When Ba4 Bi3 Mg1 O12 (space group No. 229) is calculated with r2SCAN, the modulus of rigidity is 74.9 GPa, the Young's modulus E is 186 GPa, the Poisson ratio (ν) is 0.24, the ρ is 7.53 g/cc, the K is 118 GPa and the universal anisotropy is 0.02. We ran r²SCAN+rVV10 on CoFeS2 (space group Aem2) and found that its modulus of rigidity is 23.4 GPa, its Young's modulus E is 57.3 GPa, its Poisson ratio (ν) is 0.22, its ρ is 4.20 g/cc, its K is 27.5 GPa and its universal anisotropy is 2.0.